Computed values

intermetallic Sr$_{2}$Cu$_{3}$AgSn$_{4}$ (space group No. 115) by DFT (r2SCAN) → wavelength of the dip in reflectivity 490 nm, reflectance at the dip minimum 30 %
magnesium zinc selenide (MgZnSe$_{2}$) (space group No. 26), hydrogen at an interstitial site, optimal growth conditions for forming the defect by r2SCAN+rVV10 with HSE06 band edges → formation energy at the VBM for charge state +1 0.45 eV, formation energy at the VBM for charge state -1 3.91 eV
Al$_{2}$Ca$_{4}$Si$_{2}$O$_{11}$ (space group No. 5), substitutional boron impurity at the silicon site by r2SCAN with HSE06 band edges → (+1/0) defect level above the top of the valence band 0.41 eV, (+1/0) defect level below the bottom of the conduction band 6.16 eV, (0/-1) defect level above the top of the valence band 1.08 eV, (0/-1) defect level below the bottom of the conduction band 5.48 eV
Ge$_{5}$Te$_{4}$I (space group No. 139) by r2SCAN+rVV10 → net magnetic moment μ 0.00 Bohr magnetons per atom
rubidium silver scandium chloride (RbAgScCl$_{5}$) (space group No. 15) by r2SCAN+rVV10 → d$_{NN}$(Sc–Cl) 2.46 angstrom, d$_{NN}$(Ag–Cl) 2.56 angstrom, d$_{NN}$(Rb–Cl) 3.22 angstrom
BiCmBr$_{6}$ (space group No. 5) by hybrid DFT (HSE06) → calculated energy gap 4.27 eV
intermetallic Ta$_{4}$Nb$_{4}$Ru (space group No. 139) by r2SCAN+rVV10 → net magnetic moment μ 0.00 Bohr magnetons per atom
BiSiTe$_{3}$ (space group No. 162) by r2SCAN+rVV10 → formation energy of the most stable exchange antisite pair 1.68 eV